Calculated properties

Within r²SCAN+rVV10, Sc4SbTe3 in Cmmm is found to have an elastic modulus c44 of 22.6 GPa, an elastic modulus c55 of 72.9 GPa and an elastic modulus c66 of 22.9 GPa.

Within DFT (r2SCAN), In2AlF9 in P321 is found to have a number of electrons in occupied 2p states per F atom of 5.7 and a centre of gravity of the occupied F 2p states with respect to the top of the valence band of -1.38 eV.

Within DFT (r2SCAN), Rb3NaZn2F8 in P-3m1 is found to have a convex hull distance ΔE_hull of 61 meV atom⁻¹, an energy of cohesion of 3.74 eV atom⁻¹ and a D_calc of 3.85 g/cm^3.

Within r²SCAN shifted to the HSE06 gap, KLaSiO4 in Pnma is found to have a direct absorption edge (α = 1 μm⁻¹) of 6.65 eV, a computed absorption onset energy minus bandgap of 0.18 eV, a direct absorption edge (α = 10 μm⁻¹) of 6.78 eV, a linear absorption coefficient (direct transitions, 589 nm) of 0.00 per μm and a photovoltaic efficiency limit of a 0.5 μm film from direct optical transitions of 0.0 %.

Within DFT (r2SCAN), a (01-12)-oriented surface of Y2Mg17 in R-3m (terminated by Mg (out of 3 Mg), with 3 Mg and 3 Mg beneath and, on the other side, terminated by 2 Mg (out of 3 Mg), with 3 Mg and 3 Mg beneath) is found to have a mean surface energy γ of 0.88 J m⁻² and a half the trace of the mean surface stress tensor (tensile positive) of 0.5 N/m.

RbTl2CrBr6 in R-3 was studied in r²SCAN + SOC, where its chromium orbital moment m_orb for S ∥ c equals 0.012 Bohr magnetons, its bromine orbital moment m_orb for S ∥ c equals 0.002 Bohr magnetons, its Cr orbital moment for magnetization along the a axis equals 0.012 Bohr magnetons and its Br orbital moment for magnetization along the a axis equals 0.002 Bohr magnetons.

Within DFT (r2SCAN), Y2Si4CN6 in P21/c is found to have a volume per atom of 11.7 Å³/atom.

BaPt63 in Fm-3m was studied in DFT (r2SCAN), where its heat of formation equals 0.03 eV atom⁻¹.